DFT results

Ru₄CuAl₅ (P4/m, no. 83) was studied in PBEsol, where its cell volume equals 131.5 Å³ and its number of atoms in the cell equals 10.
Within r2SCAN, Cd₄Se₃S (P6₃mc, no. 186) is found to have a volume of the conventional unit cell of 447.4 Å³ and a number of formula units Z of 2.
LiBa2AgH6 (Fm-3m) was studied in r2SCAN, where its unit cell volume (Z = 4) equals 538.8 Å³.
Ta₃Ru (P4/mmm, no. 123) was studied in optB86b-vdW, where its unit-cell volume (Z = 1) equals 67.11 Å³ and its volume per atom equals 16.78 Å³.
Within PBE, zinc-blende tin carbide is found to have a volume of the unit cell (Z = 4) of 131.7 Å³ and a volume per atom of 16.46 Å³.
LaCuSb (P6₃/mmc, no. 194) was studied in HSE06, where its volume of the conventional unit cell (12 atoms) equals 297.3 Å³.
Ba₂Mg₄PbSn₃ (P4̄m2, no. 115) was studied in r2SCAN, where its cell volume equals 295.4 Å³, its number of formula units Z equals 1 and its volume per atom equals 29.54 Å³.
Within r2SCAN, SrCu₂Ga (P6₃/mmc, no. 194) is found to have a conventional cell volume of 165.8 Å³ and a number of formula units Z of 2.
Within r2SCAN, LuNi₂O₄ (I4₁/a, no. 88) is found to have a unit cell volume of 284.2 Å³ and a number of formula units Z of 4.
Sc₃Au (Pm3̄n, no. 223) was studied in r2SCAN, where its conventional cell volume equals 166.8 Å³, its number of atoms in the cell equals 8 and its volume per atom equals 20.85 Å³.
Ca₂Zr₃Ni₅Sb₅ (Imm2, no. 44) was studied in PBE, where its volume of the unit cell (30 atoms) equals 605.7 Å³.
Ti3CrRh2 (Cmmm) was studied in r2SCAN, where its volume of the conventional unit cell equals 171.2 Å³ and its number of atoms in the cell equals 12.
Within r2SCAN, BaYCuO₃ (C2/m, no. 12) is found to have a unit-cell volume of 404.2 Å³ and a number of atoms in the cell of 24.
Within r2SCAN, AuGa3As2Te2 (P-4m2) is found to have a unit cell volume (8 atoms) of 210.6 Å³.
Within r2SCAN, Ag₂Cu (P4/nmm, no. 129) is found to have a volume of the conventional unit cell (Z = 2) of 92.10 Å³.
Within PBEsol, Ta₂Se₃ (P2₁/m, no. 11) is found to have a conventional cell volume (Z = 2) of 193.6 Å³.
AlCu (Pm3̄m, no. 221) was studied in r2SCAN, where its volume of the unit cell (2 atoms) equals 25.81 Å³ and its volume per atom equals 12.91 Å³.
Within PET-OMAD-S (machine-learned potential), Ti2HgN2 (P4mm) is found to have a cell volume V of 79.35 Å³, a number of formula units Z of 1 and a volume per atom of 15.87 Å³.
Au₂GaSb (R3̄m, no. 166) was studied in r2SCAN, where its unit cell volume (hexagonal axes, 12 atoms) equals 250.7 Å³.
Within r2SCAN, ZrTi3N4 (R-3m) is found to have a unit cell volume (hexagonal axes) of 242.9 Å³, a number of formula units Z of 3 and a volume per atom of 10.12 Å³.
Within r2SCAN, tantalum disilicide (TaSi₂) (Fddd, no. 70) is found to have a volume of the conventional unit cell of 349.2 Å³ and a number of formula units Z of 8.
Within PET-OMAD-S (machine-learned potential), ordered Hf₀.₅Zr₀.₅O₂ (Pmmm, no. 47) is found to have a cell volume V of 150.4 Å³, a number of atoms in the cell of 12 and a volume per atom of 12.54 Å³.
Within HSE06, BaSr₃Pd (I4mm, no. 107) is found to have a volume of the conventional unit cell of 486.2 Å³, a number of formula units Z of 2 and a volume per atom of 48.62 Å³.
Within HISS+SOC, Ba₂SrGa₂ (P3̄m1, no. 164) is found to have a volume of the conventional unit cell of 195.1 Å³ and a number of atoms in the cell of 5.